Crystal & Symmetry & Method & Result \\
\hline
Ti$_2$NbN$_3$ & #139 & PET-OMAD-S (machine-learned potential) & volume of the unit cell (12 atoms) 116.9 Å³ \\
KCdP & P63/mmc & r2SCAN & volume of the unit cell (6 atoms) 166.5 Å³; volume per atom 27.75 Å³ \\
HgICl & #119 & HSE06+D3 & volume of the unit cell (Z = 4) 409.9 Å³ \\
SrRuTeO$_6$ & #149 & HSE06 & volume of the unit cell (Z = 1) 126.9 Å³ \\
TaNb6Ag & Pm-3 & r2SCAN+SOC & volume of the unit cell 145.0 Å³; number of atoms in the cell 8 \\
YbFe$_2$O$_4$ & #166 & vdW-DF2 & volume of the unit cell (hexagonal axes) 280.6 Å³; number of formula units Z 3 \\
D022 TiAl$_3$ & #139 & r2SCAN & volume of the unit cell 124.9 Å³; number of atoms in the cell 8 \\
Ca2TiPd3As4 & P-4m2 & r2SCAN & volume of the unit cell (10 atoms) 192.9 Å³; volume per atom 19.29 Å³ \\
NaScV3O5 & Pmc21 & r2SCAN+U & volume of the unit cell (Z = 4) 430.0 Å³; volume per atom 10.75 Å³ \\
Y$_2$Sc$_2$GaN$_5$ & #71 & r2SCAN & volume of the unit cell (Z = 2) 249.6 Å³ \\
KLaGeS$_4$ & #4 & r2SCAN & volume of the unit cell 380.7 Å³; number of formula units Z 2 \\
RbInS$_2$ & #166 & r2SCAN & volume of the unit cell (hexagonal axes) 305.0 Å³; number of formula units Z 3 \\
LiSbF6 & R-3 & r2SCAN & volume of the unit cell (hexagonal axes) 305.3 Å³; number of formula units Z 3 \\
YP & #225 & r2SCAN & volume of the unit cell (Z = 4) 183.4 Å³ \\
LiI & #225 & PBEsol & volume of the unit cell (Z = 4) 207.1 Å³ \\
B2 CoFe & #221 & EAM (force field) & volume of the unit cell 22.75 Å³; number of formula units Z 1; volume per atom 11.37 Å³ \\
Ca$_2$ZnPN & #123 & r2SCAN & volume of the unit cell (Z = 1) 89.70 Å³ \\
MgSi$_4$C$_4$O & #164 & r2SCAN+rVV10 & volume of the unit cell (20 atoms) 204.4 Å³ \\
CSb$_3$ & #51 & r2SCAN+rVV10 & volume of the unit cell (Z = 4) 453.9 Å³ \\
zinc-blende SiGe & F-43m & PET-MAD-S 1.6 (machine-learned potential) & volume of the unit cell 171.3 Å³; number of atoms in the cell 8 \\
Rh5InAl4 & P4/mmm & r2SCAN & volume of the unit cell 138.7 Å³; number of formula units Z 1 \\
Al$_3$BNP$_3$ & #8 & MACE-MPA-0 (machine-learned potential) & volume of the unit cell 253.1 Å³; number of formula units Z 2 \\
PdBi$_2$ & #64 & PET-MAD-S 1.6 (machine-learned potential) & volume of the unit cell (12 atoms) 311.2 Å³ \\
H$_2$MnFeO$_4$ & #26 & PET-OMat-S (machine-learned potential) & volume of the unit cell (16 atoms) 142.5 Å³ \\